DFT results

Calculations on dilute-limit Mn incorporation in Pd4S in P-421c with r2SCAN meta-GGA (remark: it replaces Pd) yield an E_sol at the solubility limit of 0.59 eV, a solute misfit volume of 1.2 Å³ per solute atom and a magnetic moment of the solute atom of 4.1 μB.